Simulation summary

Crystal  Theory  Ideal work of separation [J m⁻²]  Shortest interatomic distance across the interface [angstrom]  Contact potential difference [eV]
β-W (111)/orthorhombic W₂C (101)  r2SCAN+rVV10  6.19  2.17  -0.0977